Calculated properties

DFT-r2SCAN run on HfPdAuIn (F-43m) finished: spectral position of the reflectivity minimum = 400 nm, reflectivity at the dip wavelength = 38 %